Simulation summary

We ran r2SCAN with HSE06 band edges on Ag vacancy in Ag2MgGeO4 (I-4) (site 2c at 0 0.5 0.25) (remark: further charges may be stable) and found that its zero-phonon line for electron capture in charge state 0 is 0.95 eV, its E_rel (e⁻ capture at q = 0) is 0.72 eV, its mean phonon energy of the q → q − 1 electron-capture transition with q = 0 is 56 meV, its lower limit on the Huang–Rhys factor for electron capture by a center of charge 0 is 12.9 and its classical NMP barrier (e⁻ capture, initial charge state 0) is 0.02 eV. We ran DFT (r2SCAN) on Na7O2I2Cl (I4/mmm) and found that its E_form is -1.53 eV/atom. We ran r2SCAN shifted to the HSE06 gap on K3NaHf2O6 (C2/m) and found that its RI (λ = 589 nm, ⊥ ab plane) is 1.81, its real part of the refractive index for E ∥ b at 589 nm is 1.85 and its RI at 589 nm (along a) is 1.85. When diaspore-type gallium oxide hydroxide is calculated with DFT (r2SCAN), the zz component of the Ga electric-field-gradient tensor in its principal axis system is 2.47 ×10²¹ V/m², the asymmetry parameter η of the Ga EFG tensor is 0.86, the magnitude of the Ga quadrupole coupling constant is 10.2 MHz, the highest Ga NQR frequency is 5.70 MHz, the zz component of the H electric-field-gradient tensor in its principal axis system is 2.81 ×10²¹ V/m² and the asymmetry parameter η of the H EFG tensor is 0.02.